DFT results

formula; space group; theory; result
thallium hexachloroosmate (Tl2OsCl6); C2/m; r2SCAN+rVV10; "energy above hull (E_hull) 27 meV atom⁻¹; cohesion energy 3.33 eV per atom; mass per unit volume 5.92 g/cc; spin-orbit-corrected formation energy per atom -0.944 eV per atom"
K4NpPu3O12; C2/m; DFT (r2SCAN); "energy above hull (E_hull) 32 meV atom⁻¹; cohesion energy 5.44 eV per atom; mass per unit volume 7.02 g/cc; spin-orbit-corrected formation energy per atom -2.918 eV per atom"
CsAu2PSe4; I222; r2SCAN+rVV10; "energy above hull (E_hull) 48 meV atom⁻¹; cohesion energy 3.26 eV per atom; mass per unit volume 6.07 g/cc; spin-orbit-corrected formation energy per atom -0.405 eV per atom"
YInBr4 (yttrium indium bromide); C2/m; r2SCAN+rVV10; "energy above hull (E_hull) 53 meV atom⁻¹; cohesion energy 3.78 eV per atom; mass per unit volume 4.19 g/cc"